Computed values

r²SCAN run on Cd2 O5 Sc2 [C2/m] finished: calculated VBM–CBM gap = 1.6 eV
r²SCAN run on C2 In1 Ti4 Zn1 [P6̄m2] finished: E_form = -0.7 eV/atom
r²SCAN shifted to the HSE06 gap run on RbK2PtO4 [I-4m2] finished: n_∞ = 2.11, high-frequency relative permittivity = 4.46, index of refraction n for 589 nm light = 2.52, birefringence Δn at long wavelengths = 0.635, Δn at 589 nm = 0.912, photon energy at which the direct absorption coefficient reaches 1 μm⁻¹ = 2.08 eV
r²SCANh run on scheelite-type lead molybdate (remark: of the electrons alone, at long wavelengths) finished: optical index n = 2.16, birefringence = 0.0792 [experimental value: refractive index = 2.3 (visible), size of the birefringence = 0.122 (wulfenite, at 589 nm)]
r²SCAN+rVV10 run on Ca4 Ga1 N1 [Cmcm] finished: ħω_p = 2.16 eV, r.m.s. Fermi speed = 3.29 ×10⁵ m/s, ρλ = 39.6 ×10⁻¹⁶ Ω m², minimum plasma energy ħω_p = 0.82 eV, highest plasma frequency ω_p in any direction = 3.32 eV, resistivity–mean free path product along the best axis = 18.7 ×10⁻¹⁶ Ω m²
r²SCAN run on C2 S2 Y1 Zr3 [P3m1] finished: distance between the nearest zirconium and carbon atoms = 2.32 Å, distance between the nearest yttrium and carbon atoms = 2.47 Å, distance between the nearest zirconium and sulfur atoms = 2.68 Å
PBEsol run on Ca3 O6 Ta1 [C2/m], +4.5% isotropic strain within the (100) plane finished: average DOS within approximately ±0.2 eV of the Fermi level = 0.881 states/eV per atom, E_strain = 31.31 meV atom⁻¹, mean in-plane normal stress in the tension-positive convention = 8.343 GPa
r²SCAN run on tungsten/cadmium selenide (101̄0) Schottky junction finished: interfacial energy γ = 1.63 J m-2